Sc₈FeCu₂ (C2/m); PBEsol+DMFT; γ: 15.20 mJ/(mol K²)